formula & symmetry & method & magnitude of the Pa spin magnetic moment with spin-orbit coupling [Bohr magnetons] \\
\hline
PaIn2SrCl8 & Pmmm, no. 47 & r2SCAN+rVV10 & 0.84 \\